With r2SCAN meta-GGA, we obtain for Ca2ScSbO6 (space group C2/m) a modulus of rigidity of 89.2 GPa, a tensile modulus of 227 GPa, a Poisson's ratio ν of 0.27, a crystal density of 4.64 g/cm^3, a bulk modulus (K) of 164 GPa and a universal elastic anisotropy index of 0.15.